[r2SCAN] YRuIn5 (No. 123): EFG V_zz (Y) = -1.19 ×10²¹ V/m², Y-site field-gradient asymmetry parameter = 0.00, EFG V_zz (Ru) = 1.15 ×10²¹ V/m², Ru-site field-gradient asymmetry parameter = 0.00, abs(C_Q) for Ru = 12.8 MHz, highest ν_NQR(Ru) = 3.83 MHz
[HSE06+BSE] CsPbGaCl6 (P312): binding energy of the lowest zero-momentum exciton = 1.367 eV, spectral position of the lowest-energy bright exciton = 3.365 eV, refractive index n at 589 nm with electron-hole interaction = 1.935
[r2SCAN with HSE06 band edges] Li2PdO2 (No. 71), substitutional Cl impurity at the O site (Cl_O), growth conditions most conducive to defect formation (remark: further charges may be stable): formation energy at the VBM for charge state +1 = 1.21 eV, formation energy at the VBM for charge state 0 = 3.30 eV
[r2SCAN] Sc3GeN (Cmcm): number of electrons per f.u. not assigned to any atom = 0.20